Calculated properties

Task: estimate the r2SCAN+rVV10 result for potassium tetrachloroplumbate(II) (K2PbCl4) (Pbam, #55).
Answer: hole eff. mass (b direction) 0.94 m_e, hole effective mass along the c axis 2.7 m_e and m_h* along a 3.1 m_e

Task: estimate the r2SCAN+U result for MgNiO2 (R-3m, #166).
Answer: m_h* (ab plane) 1.9 m_e